DFT results

Q: What does r2SCAN give for Sc2Ir2Ga3Ge (Cm)?
A: The energy above the ground-state hull is 44 meV per atom, the E_coh per atom is 5.13 eV per atom, the DOS at the Fermi level is 0.48 per eV per atom, the bare linear specific-heat coefficient γ_b is 9.04 mJ/(mol K²), the theoretical density is 9.42 g/cm^3 and the E_form (SOC) is -0.789 eV per atom.

Q: What does r2SCAN+rVV10 give for ordered Mg0.75Zn0.25Te (P-43m)?
A: The heat capacity at 50 K and constant volume is 19.4 J/(mol K), the heat capacity at 100 K and constant volume is 33.4 J/(mol K), the heat capacity at 200 K and constant volume is 44.2 J/(mol K), the heat capacity at 298 K and constant volume is 47.0 J/(mol K), the heat capacity at 600 K and constant volume is 49.2 J/(mol K) and the heat capacity at 1000 K and constant volume is 49.6 J/(mol K).

Task: estimate the PBEsol+DMFT result for titanium germanide (Ti3Ge) (Pm-3n).
Answer: electronic heat capacity coefficient 17.972 mJ/(mol K²)

Task: estimate the PBEsol+DMFT result for ruthenium indium sulfide (RuInS4) (P21/c).
Answer: electronic heat capacity coefficient 11.748 mJ/(mol K²)

Q: What does r2SCAN give for zirconium platinum antimonide (ZrPt9Sb2) (P4/mmm)?
A: The energy above the ground-state hull is 102 meV per atom, the E_coh per atom is 5.61 eV per atom, the DOS at the Fermi level is 0.57 per eV per atom, the bare linear specific-heat coefficient γ_b is 16.1 mJ/(mol K²), the theoretical density is 17.2 g/cm^3 and the E_form (SOC) is -0.411 eV per atom.

Task: estimate the r2SCAN result for MgRuRhGe (F-43m).
Answer: energy above the ground-state hull 16 meV per atom, E_coh per atom 4.78 eV per atom, DOS at the Fermi level 0.27 per eV per atom, bare linear specific-heat coefficient γ_b 2.56 mJ/(mol K²) and theoretical density 9.07 g/cm^3

Task: estimate the r2SCAN result for Fe3Ir4 (I4/mmm).
Answer: energy above the ground-state hull 140 meV per atom, E_coh per atom 6.11 eV per atom, DOS at the Fermi level 0.84 per eV per atom, bare linear specific-heat coefficient γ_b 13.86 mJ/(mol K²), theoretical density 16.6 g/cm^3 and E_form (SOC) -0.042 eV per atom

Task: estimate the r2SCAN+rVV10 result for chromium tin selenide (CrSn4Se8) (R-3m).
Answer: energy above the ground-state hull 45 meV per atom, E_coh per atom 3.50 eV per atom, DOS at the Fermi level 0.29 per eV per atom, bare linear specific-heat coefficient γ_b 8.8 mJ/(mol K²), theoretical density 5.89 g/cm^3 and E_form (SOC) -0.476 eV per atom